{"compound": "monoclinic TlCrF4 (thallium chromium fluoride)", "space_group": "C2/c, monoclinic", "method": "r2SCAN+U", "heat capacity Cv at 50 K [J/(mol K)]": 38.4, "heat capacity Cv at 100 K [J/(mol K)]": 71.4, "heat capacity Cv at 200 K [J/(mol K)]": 109.2, "heat capacity Cv at 298 K [J/(mol K)]": 126.6, "heat capacity Cv at 600 K [J/(mol K)]": 142.8, "heat capacity Cv at 1000 K [J/(mol K)]": 147.0}
{"compound": "FeTa2F12", "space_group": "P-1", "method": "r2SCAN+U+rVV10", "heat capacity Cv at 50 K [J/(mol K)]": 81, "heat capacity Cv at 100 K [J/(mol K)]": 166, "heat capacity Cv at 200 K [J/(mol K)]": 260, "heat capacity Cv at 298 K [J/(mol K)]": 306, "heat capacity Cv at 600 K [J/(mol K)]": 352, "heat capacity Cv at 1000 K [J/(mol K)]": 366}
{"compound": "cubic Ga8BiAs7 (gallium bismuth arsenide)", "space_group": "F-43m, cubic", "method": "r²SCAN", "heat capacity Cv at 50 K [J/(mol K)]": 117, "heat capacity Cv at 100 K [J/(mol K)]": 245, "heat capacity Cv at 200 K [J/(mol K)]": 346, "heat capacity Cv at 298 K [J/(mol K)]": 373, "heat capacity Cv at 600 K [J/(mol K)]": 392, "heat capacity Cv at 1000 K [J/(mol K)]": 397}
{"compound": "triclinic C10H14CdN4O4", "space_group": "P-1, triclinic", "method": "r2SCAN+rVV10", "heat capacity Cv at 50 K [J/(mol K)]": 86, "heat capacity Cv at 100 K [J/(mol K)]": 168, "heat capacity Cv at 200 K [J/(mol K)]": 251, "heat capacity Cv at 298 K [J/(mol K)]": 323, "heat capacity Cv at 600 K [J/(mol K)]": 515, "heat capacity Cv at 1000 K [J/(mol K)]": 644}
{"compound": "monoclinic C2H5LiS", "space_group": "P21/c, monoclinic", "method": "r2SCAN+rVV10", "heat capacity Cv at 50 K [J/(mol K)]": 22.5, "heat capacity Cv at 100 K [J/(mol K)]": 47.7, "heat capacity Cv at 200 K [J/(mol K)]": 79.2, "heat capacity Cv at 298 K [J/(mol K)]": 101.7, "heat capacity Cv at 600 K [J/(mol K)]": 145.8, "heat capacity Cv at 1000 K [J/(mol K)]": 176.4}
{"compound": "cubic SrCaAuSb (strontium calcium gold antimonide)", "space_group": "F-43m, cubic", "method": "r2SCAN+rVV10", "heat capacity Cv at 50 K [J/(mol K)]": 57.2, "heat capacity Cv at 100 K [J/(mol K)]": 83.6, "heat capacity Cv at 200 K [J/(mol K)]": 95.2, "heat capacity Cv at 298 K [J/(mol K)]": 97.6, "heat capacity Cv at 600 K [J/(mol K)]": 99.2, "heat capacity Cv at 1000 K [J/(mol K)]": 99.6}
{"compound": "triclinic CaSi2B2O8", "space_group": "P-1, triclinic", "method": "r²SCAN", "heat capacity Cv at 50 K [J/(mol K)]": 10, "heat capacity Cv at 100 K [J/(mol K)]": 43, "heat capacity Cv at 200 K [J/(mol K)]": 121, "heat capacity Cv at 298 K [J/(mol K)]": 182, "heat capacity Cv at 600 K [J/(mol K)]": 270, "heat capacity Cv at 1000 K [J/(mol K)]": 303}
{"compound": "cubic TbS (terbium sulfide)", "space_group": "Fm-3m, cubic", "method": "r²SCAN", "heat capacity Cv at 50 K [J/(mol K)]": 16.2, "heat capacity Cv at 100 K [J/(mol K)]": 29.4, "heat capacity Cv at 200 K [J/(mol K)]": 42.0, "heat capacity Cv at 298 K [J/(mol K)]": 46.0, "heat capacity Cv at 600 K [J/(mol K)]": 48.8, "heat capacity Cv at 1000 K [J/(mol K)]": 49.6}